[r2SCAN+rVV10] BaLaCuTe2S (Cmcm, No. 63) (remark: has imaginary modes): softest phonon mode frequency (negative if unstable) = -34 cm^-1, phonon cutoff frequency = 286 cm^-1
[DFT-r2SCAN] silver zirconium fluoride (Ag3ZrF7) (Cm, No. 8) (remark: has imaginary modes): softest phonon mode frequency (negative if unstable) = -12 cm^-1, phonon cutoff frequency = 554 cm^-1, highest Γ-point LO phonon wavenumber = 554 cm^-1
[DFT-r2SCAN] BiCuO2 (C2/m) (remark: has imaginary modes): softest phonon mode frequency (negative if unstable) = -28 cm^-1, phonon cutoff frequency = 709 cm^-1, highest Γ-point LO phonon wavenumber = 705 cm^-1
[r2SCAN+U] BaCoTeO5 (C2/c, No. 15) (remark: has imaginary modes): softest phonon mode frequency (negative if unstable) = -20 cm^-1, phonon cutoff frequency = 776 cm^-1